With r²SCAN+rVV10, we obtain for ordered In₀.₅Ga₀.₅Sb₂ (space group Pm, #6) a mass per unit volume of 5.97 g/cm3, a formation energy ΔEcp relative to the most competing phases of 30 meV per atom, an E_coh per atom of 2.92 eV/atom and an electronic DOS g(EF) of 0.03 per eV per atom.

With r²SCAN, we obtain for Sr₃Sb₂O₆ (space group P-1, #2) a mass per unit volume of 5.07 g/cm3, a formation energy ΔEcp relative to the most competing phases of 9 meV per atom and an E_coh per atom of 4.92 eV/atom.

Calculations on Magnéli phase V5O9 (space group P-1) with r²SCAN+U yield a mass per unit volume of 4.67 g/cm3.

Calculations on VIn₂Li₅S₈ (space group P-42m, #111) with HSE yield a mass per unit volume of 2.74 g/cm3 and a formation energy ΔEcp relative to the most competing phases of 57 meV per atom.